{"formula": "alpha-Fe2O3", "xc": "r²SCAN+D4", "cell volume V (hexagonal axes) [Å³]": 296.7, "number of formula units Z": 6}
{"formula": "rhombohedral Lu2SbBi", "sg": "R-3m, rhombohedral", "xc": "MACE-MPA-0 (machine-learned potential)", "cell volume V (hexagonal axes) [Å³]": 348.0, "number of formula units Z": 3}
{"formula": "SmPaN2", "sg": "R-3m", "xc": "r²SCAN", "cell volume V (hexagonal axes) [Å³]": 187.2, "number of atoms in the cell": 12}
{"formula": "InGa4PAs4", "sg": "R3m", "xc": "PBEsol", "cell volume V (hexagonal axes, 30 atoms) [Å³]": 696.2}
{"formula": "orthorhombic GdScO3", "xc": "rVV10", "cell volume V (20 atoms) [Å³]": 257.0}
{"formula": "chalcopyrite BeSnAs2", "xc": "HSE06+D3", "cell volume V [Å³]": 338.6, "number of formula units Z": 4}
{"formula": "In4AlN3As2", "sg": "Cm", "xc": "HSE06", "cell volume V (20 atoms) [Å³]": 367.6, "volume per atom [Å³]": 18.38}
{"formula": "trigonal MgCd2S3", "sg": "P3m1, trigonal", "xc": "PBEsol", "cell volume V (6 atoms) [Å³]": 144.2, "volume per atom [Å³]": 24.03}
{"formula": "hexagonal Ti6Si2C", "sg": "P-62m, hexagonal", "xc": "PBEsol", "cell volume V [Å³]": 124.6, "number of atoms in the cell": 9, "volume per atom [Å³]": 13.84}
{"formula": "orthorhombic MgAlSi", "sg": "Pnma, orthorhombic", "xc": "r²SCAN", "cell volume V [Å³]": 210.1, "number of atoms in the cell": 12}
{"formula": "Hf2InC MAX phase", "xc": "MACE-MPA-0 (machine-learned potential)", "cell volume V (8 atoms) [Å³]": 141.8, "volume per atom [Å³]": 17.72}
{"formula": "trigonal Ag2TeF6", "sg": "P-31m, trigonal", "xc": "SevenNet-l3i5+D3(BJ) (machine-learned potential)", "cell volume V [Å³]": 148.9, "number of atoms in the cell": 9, "volume per atom [Å³]": 16.55}